DFT results

Cr3O7 in Immm was studied in r2SCAN+U, where its unit cell volume equals 429.2 Å³ and its number of formula units Z equals 4. orthorhombic ScNbF8 in Amm2 was studied in rev-vdW-DF2, where its unit cell volume equals 241.1 Å³ and its number of formula units Z equals 2. rhombohedral HgCr2O7 in R-3c was studied in r2SCAN+U, where its unit cell volume (hexagonal axes) equals 1085 Å³, its number of formula units Z equals 6 and its volume per atom equals 18.08 Å³. Within r2SCAN+U, rhombohedral PbMgF6 in R-3 is found to have a unit cell volume (hexagonal axes, 24 atoms) of 330.0 Å³ and a volume per atom of 13.75 Å³. Within SevenNet-0 (machine-learned potential), tetragonal CsLi2Br3 in P-4m2 is found to have a unit cell volume of 188.6 Å³, a number of formula units Z of 1 and a volume per atom of 31.43 Å³. Within r²SCAN, tetragonal Pt2RhGa in P4/mmm is found to have a unit cell volume of 58.16 Å³, a number of formula units Z of 1 and a volume per atom of 14.54 Å³. Within PBE, tetragonal Rh3Sn in I4/mmm is found to have a unit cell volume of 123.9 Å³, a number of formula units Z of 2 and a volume per atom of 15.49 Å³. Within r²SCAN, tetragonal ScMgSn in I4/mmm is found to have a unit cell volume (Z = 4) of 275.2 Å³. Within HSE06, CsNa2Sb in R3m is found to have a unit cell volume (hexagonal axes, Z = 3) of 517.5 Å³. Within PET-OMAD-S+D3(BJ) (machine-learned potential), monoclinic HfPtS4 in P2/m is found to have a unit cell volume of 110.2 Å³ and a number of atoms in the cell of 6. tetragonal NdRh2Ge2 in I4/mmm was studied in r²SCAN, where its unit cell volume (Z = 2) equals 180.7 Å³. Within r²SCAN, tetragonal Al5Ni4 in I4/mmm is found to have a unit cell volume of 223.7 Å³ and a number of formula units Z of 2. Within LDA, hcp Mn in P63/mmc is found to have a unit cell volume of 20.15 Å³ and a number of atoms in the cell of 2. Within PBEsol, tetragonal Ta2NbRu3 in P4/mmm is found to have a unit cell volume (Z = 1) of 93.48 Å³ and a volume per atom of 15.58 Å³. tetragonal La4Ag3Au in P4/mmm was studied in PBEsol, where its unit cell volume equals 209.6 Å³ and its number of atoms in the cell equals 8. Within HISS, orthorhombic Hf3C in Immm is found to have a unit cell volume of 146.5 Å³, a number of atoms in the cell of 8 and a volume per atom of 18.31 Å³. triclinic C10H4Cl2N2S in P-1 was studied in HSE06+D3, where its unit cell volume (38 atoms) equals 499.8 Å³ and its volume per atom equals 13.15 Å³. Within PBE, rhombohedral Pr2Cr17B3 in R-3m is found to have a unit cell volume (hexagonal axes) of 873.2 Å³ and a number of formula units Z of 3. monoclinic CsTi2Br7 in P21/m was studied in r2SCAN+U+rVV10, where its unit cell volume (20 atoms) equals 618.4 Å³. Within PBEsol, monoclinic TaPt2S4Te2 in C2/m is found to have a unit cell volume of 397.3 Å³, a number of formula units Z of 2 and a volume per atom of 22.07 Å³. Within r²SCAN, trigonal CsSc8Te10 in P-3 is found to have a unit cell volume of 1656 Å³ and a number of atoms in the cell of 57. orthorhombic K2NiPt2Te4 in Fmmm was studied in r2SCAN+rVV10, where its unit cell volume (36 atoms) equals 1053 Å³. ilmenite MgSnO3 was studied in r²SCAN, where its unit cell volume (hexagonal axes, 30 atoms) equals 338.6 Å³ and its volume per atom equals 11.29 Å³. Within PET-OMat-S+D3(BJ) (machine-learned potential), SnPtS2Se2 in Pm is found to have a unit cell volume (6 atoms) of 126.7 Å³. Within PBE, orthorhombic LaFeLu2O6 in Amm2 is found to have a unit cell volume (20 atoms) of 269.7 Å³. Within r²SCAN, trigonal CsK2Br3 in P-3m1 is found to have a unit cell volume of 240.0 Å³ and a number of formula units Z of 1. trigonal Tl2CuNiCl6 in P-3m1 was studied in PBEsol (remark: doubtful), where its unit cell volume (10 atoms) equals 222.2 Å³. Within PBEsol, Y4LuP5 in I4/m is found to have a unit cell volume (Z = 2) of 432.8 Å³. Within PBEsol, monoclinic SiGe in C2/m is found to have a unit cell volume of 343.0 Å³ and a number of formula units Z of 8. Mn2Co3Ge in P-3m1 was studied in PBEsol, where its unit cell volume (Z = 2) equals 134.9 Å³. trigonal Co2NiSi2 in P3m1 was studied in MACE-MPA-0 (machine-learned potential), where its unit cell volume (10 atoms) equals 128.7 Å³. Within r2SCAN+rVV10, antifluorite Ca2Si is found to have a unit cell volume (Z = 4) of 363.7 Å³ and a volume per atom of 30.31 Å³.